r2SCAN meta-GGA gives Ta3YO6 [P-62m, hexagonal] a unit-cell volume (10 atoms) of 127.1 Å³. r²SCAN+SOC predicts that Pt2Li [Fd-3m] has a unit cell volume (24 atoms) of 400.9 Å³.